First-principles data

With r2SCAN shifted to the HSE06 gap, we obtain for trigonal Sr₃Sc₂IrO₉ [P3̄m1] a theoretical offset of the absorption onset above the band gap of 0.31 eV, an optical absorption edge at 10 μm⁻¹ (direct transitions only) of 2.05 eV, an absorption coefficient at 589 nm from direct transitions of 32 per μm and a η_max of an ideal 0.5 μm thick solar cell (direct transitions only) of 21.4 %. Calculations on tetragonal Rb₄OBr₂ [I4/mmm] with r2SCAN+rVV10 shifted to the HSE06 gap yield a theoretical offset of the absorption onset above the band gap of 0.64 eV, an optical absorption edge at 10 μm⁻¹ (direct transitions only) of 5.72 eV, an absorption coefficient at 589 nm from direct transitions of 0.59 per μm and a η_max of an ideal 0.5 μm thick solar cell (direct transitions only) of 15.3 %. With r2SCAN shifted to the HSE06 gap, we obtain for K3Cu3P2 [R-3m] a theoretical offset of the absorption onset above the band gap of 0.02 eV, an optical absorption edge at 10 μm⁻¹ (direct transitions only) of 2.40 eV, an absorption coefficient at 589 nm from direct transitions of 1.1 per μm and a η_max of an ideal 0.5 μm thick solar cell (direct transitions only) of 20.4 %. With r2SCAN+rVV10 shifted to the HSE06 gap, we obtain for monoclinic K₂LiUSe₄ [P2/m] a theoretical offset of the absorption onset above the band gap of 0.07 eV, an optical absorption edge at 10 μm⁻¹ (direct transitions only) of 2.49 eV, an absorption coefficient at 589 nm from direct transitions of 1.5 per μm and a η_max of an ideal 0.5 μm thick solar cell (direct transitions only) of 22.4 %. With r2SCAN shifted to the HSE06 gap, we obtain for Na2NpN3 [C2/m] a theoretical offset of the absorption onset above the band gap of 0.10 eV, an optical absorption edge at 10 μm⁻¹ (direct transitions only) of 2.34 eV, an absorption coefficient at 589 nm from direct transitions of 0.00 per μm and a η_max of an ideal 0.5 μm thick solar cell (direct transitions only) of 18.3 %. With r2SCAN+rVV10 shifted to the HSE06 gap, we obtain for rhombohedral Rb₄DyHo₃Se₈ [R3̄m] (remark: 4f levels left out) a theoretical offset of the absorption onset above the band gap of 0.78 eV, an optical absorption edge at 10 μm⁻¹ (direct transitions only) of 3.56 eV, an absorption coefficient at 589 nm from direct transitions of 0.00 per μm and a η_max of an ideal 0.5 μm thick solar cell (direct transitions only) of 1.0 %. With r2SCAN shifted to the HSE06 gap, we obtain for SrZnPuO5 [C2/c] a theoretical offset of the absorption onset above the band gap of 0.01 eV, an optical absorption edge at 10 μm⁻¹ (direct transitions only) of 2.61 eV, an absorption coefficient at 589 nm from direct transitions of 0.00 per μm and a η_max of an ideal 0.5 μm thick solar cell (direct transitions only) of 10.0 %. Calculations on monoclinic MnInTiSe₃ [P2₁/m] with r2SCAN shifted to the HSE06 gap yield a theoretical offset of the absorption onset above the band gap of 0.19 eV, an optical absorption edge at 10 μm⁻¹ (direct transitions only) of 2.10 eV, an absorption coefficient at 589 nm from direct transitions of 10 per μm and a η_max of an ideal 0.5 μm thick solar cell (direct transitions only) of 27.7 %. Calculations on trigonal CsRbNaP [P3̄m1] with r2SCAN+rVV10 shifted to the HSE06 gap yield a theoretical offset of the absorption onset above the band gap of 0.25 eV, an optical absorption edge at 10 μm⁻¹ (direct transitions only) of 1.95 eV, an absorption coefficient at 589 nm from direct transitions of 33 per μm and a η_max of an ideal 0.5 μm thick solar cell (direct transitions only) of 24.8 %. With r2SCAN+U shifted to the HSE06 gap, we obtain for triclinic CoMn₂Ti₃(PO₄)₆ [P1] a theoretical offset of the absorption onset above the band gap of 0.21 eV, an optical absorption edge at 10 μm⁻¹ (direct transitions only) of 4.19 eV, an absorption coefficient at 589 nm from direct transitions of 0.00 per μm and a η_max of an ideal 0.5 μm thick solar cell (direct transitions only) of 6.6 %. Calculations on tetragonal RbKSnBr₄ [I4mm] with r2SCAN+rVV10 shifted to the HSE06 gap yield a theoretical offset of the absorption onset above the band gap of 0.00 eV, an absorption coefficient at 589 nm from direct transitions of 11 per μm and a η_max of an ideal 0.5 μm thick solar cell (direct transitions only) of 32.2 %. Calculations on hexagonal SbTeCl [P6₃mc] with r2SCAN shifted to the HSE06 gap with spin–orbit coupling yield a theoretical offset of the absorption onset above the band gap of 0.24 eV, an optical absorption edge at 10 μm⁻¹ (direct transitions only) of 2.21 eV, an absorption coefficient at 589 nm from direct transitions of 6.9 per μm and a η_max of an ideal 0.5 μm thick solar cell (direct transitions only) of 26.3 %. With r2SCAN+rVV10 shifted to the HSE06 gap, we obtain for C6H6N4O4 [P-1] a theoretical offset of the absorption onset above the band gap of 0.02 eV, an optical absorption edge at 10 μm⁻¹ (direct transitions only) of 2.56 eV, an absorption coefficient at 589 nm from direct transitions of 0.00 per μm and a η_max of an ideal 0.5 μm thick solar cell (direct transitions only) of 14.5 %. With r2SCAN shifted to the HSE06 gap, we obtain for orthorhombic Ag₂BiAlS₄ [Pmn2₁] a theoretical offset of the absorption onset above the band gap of 0.46 eV, an optical absorption edge at 10 μm⁻¹ (direct transitions only) of 2.93 eV, an absorption coefficient at 589 nm from direct transitions of 0.00 per μm and a η_max of an ideal 0.5 μm thick solar cell (direct transitions only) of 11.1 %. With r2SCAN+rVV10 shifted to the HSE06 gap, we obtain for Cs2PtPo2 [Immm] a theoretical offset of the absorption onset above the band gap of 0.70 eV, an optical absorption edge at 10 μm⁻¹ (direct transitions only) of 2.41 eV, an absorption coefficient at 589 nm from direct transitions of 1.7 per μm and a η_max of an ideal 0.5 μm thick solar cell (direct transitions only) of 12.4 %. Calculations on monoclinic Ba₂PaAs₃ [C2/m] with r2SCAN+rVV10 shifted to the HSE06 gap yield a theoretical offset of the absorption onset above the band gap of 0.11 eV, an optical absorption edge at 10 μm⁻¹ (direct transitions only) of 1.46 eV, an absorption coefficient at 589 nm from direct transitions of 36 per μm and a η_max of an ideal 0.5 μm thick solar cell (direct transitions only) of 29.2 %. Calculations on tetragonal YBiOS₂ [P4/nmm] with r2SCAN+rVV10 shifted to the HSE06 gap yield a theoretical offset of the absorption onset above the band gap of 0.00 eV, an optical absorption edge at 10 μm⁻¹ (direct transitions only) of 1.65 eV and a η_max of an ideal 0.5 μm thick solar cell (direct transitions only) of 32.8 %. Calculations on LiCuUS4 [Imm2] with r2SCAN shifted to the HSE06 gap yield a theoretical offset of the absorption onset above the band gap of 0.17 eV, an optical absorption edge at 10 μm⁻¹ (direct transitions only) of 1.62 eV, an absorption coefficient at 589 nm from direct transitions of 6.2 per μm and a η_max of an ideal 0.5 μm thick solar cell (direct transitions only) of 27.4 %. With r2SCAN shifted to the HSE06 gap, we obtain for orthorhombic LiCuPuSe₃ [Cmcm] a theoretical offset of the absorption onset above the band gap of 0.28 eV, an optical absorption edge at 10 μm⁻¹ (direct transitions only) of 1.04 eV and a η_max of an ideal 0.5 μm thick solar cell (direct transitions only) of 18.1 %. With r2SCAN+rVV10 shifted to the HSE06 gap, we obtain for ScPSe2S2 [P-1] a theoretical offset of the absorption onset above the band gap of 0.11 eV, an optical absorption edge at 10 μm⁻¹ (direct transitions only) of 3.08 eV, an absorption coefficient at 589 nm from direct transitions of 0.00 per μm and a η_max of an ideal 0.5 μm thick solar cell (direct transitions only) of 14.1 %. Calculations on orthorhombic RaPb₂S₃ [Immm] with r2SCAN+rVV10 shifted to the HSE06 gap yield a theoretical offset of the absorption onset above the band gap of 0.12 eV, an optical absorption edge at 10 μm⁻¹ (direct transitions only) of 2.44 eV, an absorption coefficient at 589 nm from direct transitions of 0.00 per μm and a η_max of an ideal 0.5 μm thick solar cell (direct transitions only) of 15.8 %. Calculations on rhombohedral Sr₃Rh₂O₆ [R3̄c] with r2SCAN shifted to the HSE06 gap yield a theoretical offset of the absorption onset above the band gap of 0.16 eV, an optical absorption edge at 10 μm⁻¹ (direct transitions only) of 3.07 eV, an absorption coefficient at 589 nm from direct transitions of 0.00 per μm and a η_max of an ideal 0.5 μm thick solar cell (direct transitions only) of 8.8 %. With r2SCAN+U shifted to the HSE06 gap, we obtain for monoclinic MnRhPuO₆ [C2/c] a theoretical offset of the absorption onset above the band gap of 0.06 eV, an optical absorption edge at 10 μm⁻¹ (direct transitions only) of 1.55 eV, an absorption coefficient at 589 nm from direct transitions of 27 per μm and a η_max of an ideal 0.5 μm thick solar cell (direct transitions only) of 31.4 %. With r2SCAN shifted to the HSE06 gap, we obtain for rhombohedral Sr₃V₂S₈ [R3̄m] a theoretical offset of the absorption onset above the band gap of 0.26 eV, an optical absorption edge at 10 μm⁻¹ (direct transitions only) of 2.22 eV, an absorption coefficient at 589 nm from direct transitions of 2.4 per μm and a η_max of an ideal 0.5 μm thick solar cell (direct transitions only) of 17.6 %.